First-principles data

## orthorhombic Te$_6$O$_{11}$Cl$_2$ [Cmcm]
r2SCAN+rVV10 results
electron density-of-states effective mass: 3.2 m₀
effective density of states in the conduction band at room temperature: 1.4e+20 cm^-3
gap to the next-higher conduction band: 0.00 eV
m$_h$: 3.0 m₀
valence band DOS mass: 4.8 m₀
N$_v$ at room temperature: 2.6e+20 cm^-3

## trigonal Ba$_3$Ti$_2$MnO$_9$ [P-3m1]
r²SCAN results
lattice constant a: 5.601 angstrom
unit cell dimension c: 6.859 angstrom